Computed values

## Ni1 O3 P1 Sr2 Y1 (P4/nmm, No. 129)
r2SCAN results
unit cell volume: 272.0 Å³
number of atoms in the cell: 16